Calculated properties

Within r²SCAN+rVV10 with HSE06 band edges, a film of tetragonal MnF2(100) on cubic C(100) is found to have a barrier height for holes going from MnF2 to C of 0.0452 eV and a barrier height for electrons going from C to MnF2 of -0.442 eV.